r2SCAN+rVV10 run on CaZnBi2 [P4/nmm] finished: electric field gradient Vzz at Ca = 0.28 ×10²¹ V/m², Ca quadrupolar asymmetry parameter ηQ = 0.00, unsigned quadrupole coupling constant (QCC) of Ca = 0.278 MHz, Ca NQR frequency ν_NQR (highest line) = 0.060 MHz, electric field gradient Vzz at Zn = -1.50 ×10²¹ V/m², Zn quadrupolar asymmetry parameter ηQ = 0.00